Calculated properties

## LaGaSe2 (Pm), T/K = 600
r2SCAN+rVV10 results
κ_L ∥ a (within one 100 nm grain): 1.4 W m-1 K-1
lattice thermal conductivity κ_L of an individual 100 nm crystallite along the b axis: 1.4 W m-1 K-1
lattice thermal conductivity along the c axis within a single 100 nm grain: 1.5 W m-1 K-1

## MgCr2SnSe6 (R3), T/K = 600
r²SCAN results
κ_L ∥ a (within one 100 nm grain): 1.5 W m-1 K-1
lattice thermal conductivity κ_L of an individual 100 nm crystallite along the b axis: 1.5 W m-1 K-1
lattice thermal conductivity along the c axis within a single 100 nm grain: 1.7 W m-1 K-1

## CaMnGeO4 (Pnma), T/K = 300
r2SCAN+U results
κ_L ∥ a (within one 100 nm grain): 2.5 W m-1 K-1
lattice thermal conductivity κ_L of an individual 100 nm crystallite along the b axis: 3.8 W m-1 K-1
lattice thermal conductivity along the c axis within a single 100 nm grain: 4.1 W m-1 K-1

## double perovskite Sr2YBiO6, T/K = 300
r²SCAN results
κ_L ∥ a (within one 100 nm grain): 2.4 W m-1 K-1
lattice thermal conductivity κ_L of an individual 100 nm crystallite along the b axis: 2.4 W m-1 K-1
lattice thermal conductivity along the c axis within a single 100 nm grain: 2.5 W m-1 K-1

## LuTa3O9 (Pnma), T/K = 600
r²SCAN results
κ_L ∥ a (within one 100 nm grain): 2.1 W m-1 K-1
lattice thermal conductivity κ_L of an individual 100 nm crystallite along the b axis: 3.0 W m-1 K-1
lattice thermal conductivity along the c axis within a single 100 nm grain: 1.8 W m-1 K-1

## ordered Hf0.875Ti0.125O2 (P-1), T/K = 300
r²SCAN results
κ_L ∥ a (within one 100 nm grain): 4.3 W m-1 K-1
lattice thermal conductivity κ_L of an individual 100 nm crystallite along the b axis: 4.0 W m-1 K-1
lattice thermal conductivity along the c axis within a single 100 nm grain: 3.8 W m-1 K-1

## Rb2Li2SiO4 (P-1), T/K = 300
r²SCAN results
κ_L ∥ a (within one 100 nm grain): 1.3 W m-1 K-1
lattice thermal conductivity κ_L of an individual 100 nm crystallite along the b axis: 1.2 W m-1 K-1
lattice thermal conductivity along the c axis within a single 100 nm grain: 0.94 W m-1 K-1

## Y3ONSe2 (C2/m), T/K = 600
r²SCAN results
κ_L ∥ a (within one 100 nm grain): 1.5 W m-1 K-1
lattice thermal conductivity κ_L of an individual 100 nm crystallite along the b axis: 2.7 W m-1 K-1
lattice thermal conductivity along the c axis within a single 100 nm grain: 1.4 W m-1 K-1